Computed values

With r²SCAN+rVV10, we obtain for SbAsSe₃ [C2] a volume of the unit cell (Z = 4) of 554.8 Å³.